Calculated properties

compound  symmetry  functional  remark  result
Sr5Zr3F22  P21212  DFT (r2SCAN)  signs depend on the cell's orientation  Pockels coefficient r$_{52}$ -0.41 pm/V; Pockels coefficient r$_{63}$ 0.36 pm/V; Pockels coefficient r$_{41}$ -0.17 pm/V
Ag$_2$SiO$_3$  P2$_1$2$_1$2$_1$  DFT (r2SCAN)  signs depend on the cell's orientation  Pockels coefficient r$_{52}$ 0.32 pm/V; Pockels coefficient r$_{41}$ 0.12 pm/V; Pockels coefficient r$_{63}$ -0.01 pm/V
Cs$_3$(NH$_3$)$_4$F$_3$  I-43d  DFT (r2SCAN)  signs depend on the cell's orientation  Pockels coefficient r$_{41}$ -0.53 pm/V
Mg$_2$ZnP$_2$  P3m1  DFT (r2SCAN)  signs depend on the cell's orientation  Pockels coefficient r$_{22}$ -0.95 pm/V; Pockels coefficient r$_{33}$ -0.60 pm/V; Pockels coefficient r$_{51}$ -0.54 pm/V; Pockels coefficient r$_{13}$ 0.08 pm/V
Ag$_2$AlBSe$_4$  I-4  DFT (r2SCAN)  signs depend on the cell's orientation  Pockels coefficient r$_{41}$ -2.13 pm/V; Pockels coefficient r$_{63}$ -1.62 pm/V; Pockels coefficient r$_{51}$ 0.83 pm/V; Pockels coefficient r$_{13}$ 0.54 pm/V
Cs$_3$B$_6$H$_{12}$S$_4$Br  P6$_3$mc  DFT (r2SCAN)  signs depend on the cell's orientation  Pockels coefficient r$_{33}$ 0.46 pm/V; Pockels coefficient r$_{13}$ -0.25 pm/V; Pockels coefficient r$_{51}$ -0.11 pm/V
Y$_4$Zr$_3$O$_{12}$  P1  DFT (r2SCAN)  signs depend on the cell's orientation  Pockels coefficient r$_{21}$ 0.32 pm/V; Pockels coefficient r$_{41}$ -0.27 pm/V; Pockels coefficient r$_{43}$ -0.23 pm/V; Pockels coefficient r$_{62}$ 0.14 pm/V; Pockels coefficient r$_{42}$ 0.06 pm/V; Pockels coefficient r$_{32}$ 0.02 pm/V
trigonal KLiSO$_4$  -  DFT (r2SCAN)  signs depend on the cell's orientation  Pockels coefficient r$_{33}$ -1.35 pm/V; Pockels coefficient r$_{51}$ 0.58 pm/V; Pockels coefficient r$_{13}$ 0.54 pm/V; Pockels coefficient r$_{11}$ -0.43 pm/V